Compound & Functional & Volume of the unit cell (2 atoms) [Å³] \\
\hline
delta-tungsten mononitride & CHGNet 0.3.0 (machine-learned potential) & 20.80 \\